formula, symmetry, case, functional, remark, result, measured
manganese(IV) oxide, "Pbcn, no. 60", -, r²SCAN, -, density 5.32 g cm⁻³; cohesive energy (E_coh) 4.96 eV/atom, "MnO2 (phase not stated): density = 5.03 g/cm³ (given as specific gravity), cohesive energy = 1299.1 kJ/mol, or 4.4881 eV per atom (enthalpy of atomisation at 298 K)"
K2PtP2, "Cmcm, no. 63", -, PBE, -, density 3.88 g cm⁻³; cohesive energy (E_coh) 3.42 eV/atom, -
Li2Rh, "P6/mmm, no. 191", -, PBE, -, density 4.80 g cm⁻³; ΔE vs. competing phases -23 meV per atom; cohesive energy (E_coh) 3.13 eV/atom; DOS at E_F 0.38 per eV per atom, -
TlAuTe2, P4/mbm, -, r2SCAN+rVV10, -, net spin moment 0.00 Bohr magnetons per atom, -
thallium monobromide, "P-6m2, no. 187", -, PBE, -, net spin moment 0.00 Bohr magnetons per atom, -
cassiterite (tin(IV) oxide), -, -, PBEsol, -, bulk modulus 192 GPa, bulk modulus = 212.3 GPa (rutile)
LiTi2Cl6, "C2, no. 5", -, r2SCAN+U+rVV10, -, maximum altermagnetic spin splitting 0.07 eV; average AM spin splitting 0.015 eV; stabilization energy of the best altermagnetic state over the best non-altermagnetic state 0.6 meV per magnetic atom, -
2H-WSSe, -, "2D sheet, number of layers: 2", rev-vdW-DF2, -, direction-averaged hole mass m_h (harmonic mean) 1.077 m0, -
Co2AlGe2, P-3m1, -, r²SCAN, -, density 7.28 g cm⁻³; ΔE vs. competing phases 82 meV per atom; cohesive energy (E_coh) 4.34 eV/atom; DOS at E_F 0.34 per eV per atom, -
dialuminum trisulfide, "Cc, no. 9", -, PBEsol, without LO-TO splitting, highest phonon wavenumber at q = 0 (without LO–TO splitting) 498 cm-1, -
Mn3O5(OH), Pmn21, -, a test of r2SCAN+U's magnetic order (no splitting calculated), -, HSE06 mean altermagnetic band splitting 0.000 eV, -
MoBS3, "P-3m1, no. 164", (0001)-oriented surface, r2SCAN+D4, -, surface ionization potential 5.48 eV, -